Simulation summary

DFT (LDA) run on CrTa7 [Cmmm, no. 65] finished: unit cell volume (Z = 2) = 264.4 Å³
DFT-PBEsol run on HfMnCoPt [Pmmm] finished: unit cell volume = 57.26 Å³, number of formula units Z = 1, volume per atom = 14.32 Å³